Calculated properties

We ran r2SCAN+rVV10 on CrIr2O7 in C2221 and found that its net magnetic moment is 2.63 μB per formula unit.
When Ce2CuGe6 in Amm2 is calculated with r2SCAN, the net moment per formula unit is 0.89 μB.